Calculated properties

r2SCAN+rVV10 and r2SCAN gives C2H12N6O8S2Zn [I-42d] a mean electronic permittivity of 2.35.
r²SCAN gives melilite-type Pr2Be2GeO7 a mean electronic permittivity of 3.60, a mean static permittivity of 11.2, a mean polar phonon of 68 meV and a mean phonon of 53 meV.
r²SCAN gives Ag2SiP2 [I-42d, #122] a mean electronic permittivity of 12.45.
r²SCAN predicts that W3MoSe8 [P-6m2, #187] has a mean electronic permittivity of 12.00, a mean static permittivity of 12.2, a mean polar phonon of 34 meV and a mean phonon of 24 meV.
r2SCAN+rVV10 and r2SCAN predicts that CuIn4AlSe8 [P-42m, #111] has a mean electronic permittivity of 7.63.
Measurements on SnTe (Fm-3m) find an electronic permittivity of 45. r2SCAN+rVV10 and r2SCAN predicts that SnTe [Pnma] has a mean electronic permittivity of 20.20.
r²SCAN predicts that Ba3SrTa2O9 [P-3m1, #164] has a mean electronic permittivity of 4.10.
r²SCAN predicts that cubic pyrochlore calcium pyroniobate has a mean electronic permittivity of 5.09.
r2SCAN+rVV10 and r2SCAN gives HgCdS2 [Pna21, #33] a mean electronic permittivity of 6.98.